Calculated properties

Cu2Si0.25Ge0.75Se3 (Cc), random-alloy phase by HSE06 → computed gap bowing 0.38 eV